Computed values

compound  symmetry  functional  resistivity times mean free path along worst axis [×10⁻¹⁶ Ω m²]
BCaPdPt₃  P6/mmm  r2SCAN  15.4